First-principles data

Q: What does r²SCAN give for 6H-perovskite Ir2ZrBa3O9?
A: The electron occupation of the 2p subshell per oxygen atom is 5.0 and the centre of gravity of the occupied O 2p states with respect to the Fermi energy is -3.94 eV.

Q: What does r²SCAN0 give for Nb2ScO6 (P21/c)?
A: The theoretical smallest direct gap is 2.09 eV, the density is 5.12 g/cm³ and the energy above the convex hull of competing phases is 47 meV/atom.